Computed values

- SrMgPt2Si2 in No. 164: PET-OMAD-S (machine-learned potential) lowest optical phonon at the zone centre (negative if imaginary) 79.03 cm⁻¹
- LaSc3As4 in No. 65: PET-OMat-S (machine-learned potential) lowest optical phonon at the zone centre (negative if imaginary) 84.71 cm⁻¹
- YCd2SbO6 in No. 146: DFT-HSE06 lowest optical phonon at the zone centre (negative if imaginary) 88.40 cm⁻¹
- La3SbBiAs in No. 15, at 0.5 GPa: DFT-r2SCAN lowest optical phonon at the zone centre (negative if imaginary) 65.70 cm⁻¹